Computed values

At the r²SCAN+SOC level, Sr2Ni2GeN in Immm shows a magnetic anisotropy constant K of 0.15 MJ/m³, a magnetocrystalline anisotropy energy of 0.055 meV per magnetic atom and a spin magnetization of 0.10 T.

According to r²SCAN+SOC, Fe4Pd3Pt2 in No. 12 has a magnetic anisotropy constant K of 3.43 MJ/m³, a magnetocrystalline anisotropy energy of 0.67 meV per magnetic atom, a magnetocrystalline anisotropy field μ₀H_A of 6.4 T, a dimensionless magnetic hardness (κ) of 1.55, a theoretical (BH)_max of 358 kJ/m³ and a spin magnetization of 1.34 T.

At the r²SCAN+SOC level, ZrCrAl in No. 38 shows a magnetic anisotropy constant K of 0.24 MJ/m³, a magnetocrystalline anisotropy energy of 0.080 meV per magnetic atom, a magnetocrystalline anisotropy field μ₀H_A of 2.7 T, a dimensionless magnetic hardness (κ) of 2.48, a theoretical (BH)_max of 10 kJ/m³ and a spin magnetization of 0.22 T.

According to r²SCAN+SOC, CrRh in Pmma has a magnetic anisotropy constant K of 1.31 MJ/m³ and a magnetocrystalline anisotropy energy of 0.22 meV per magnetic atom.

At the r²SCAN+SOC level, HfMoMn4 in No. 216 shows a magnetic anisotropy constant K of 0.65 MJ/m³ and a magnetocrystalline anisotropy energy of 0.091 meV per magnetic atom.

At the r²SCAN+SOC level, ZnMn4O8 in No. 166 shows a magnetic anisotropy constant K of 0.36 MJ/m³ and a magnetocrystalline anisotropy energy of 0.083 meV per magnetic atom.

According to r²SCAN+SOC, SrCoN3 in No. 12 has a magnetic anisotropy constant K of 0.078 MJ/m³ and a magnetocrystalline anisotropy energy of 0.040 meV per magnetic atom.

According to r²SCAN+SOC, Ca3Co2Cu2P4 in No. 164 has a magnetic anisotropy constant K of 0.061 MJ/m³ and a magnetocrystalline anisotropy energy of 0.036 meV per magnetic atom.